DFT-HSE06 predicts that lanthanum replacing hafnium next to tin replacing hafnium in monoclinic hafnium(IV) oxide in P21/c, #14 has a binding energy ((La_Hf-Sn_Hf)^0 formed from La_Hf^0 + Sn_Hf^0, positive means attraction) of 0.44 eV, a binding energy ((La_Hf-Sn_Hf)^- formed from La_Hf^- + Sn_Hf^0, positive means attraction) of 0.21 eV and a binding energy ((La_Hf-Sn_Hf)^3- formed from La_Hf^- + Sn_Hf^2-, positive means attraction) of -0.14 eV.